Simulation summary

crystal	space group	method	result
monoclinic Cu2AgS2O10	#12	DFT-PBEsol	unit-cell volume 363.0 Å³; number of formula units Z 2
tetragonal UCs4O5	#79	DFT (r2SCAN)	unit-cell volume 487.0 Å³; number of atoms in the cell 20; volume per atom 24.35 Å³
tetragonal TaBaRbO4	#129	r²SCAN+rVV10	unit-cell volume (Z = 2) 225.1 Å³; volume per atom 16.08 Å³
tetragonal GaNi2Mg	#123	DFT-PBEsol	unit-cell volume 51.08 Å³; number of atoms in the cell 4; volume per atom 12.77 Å³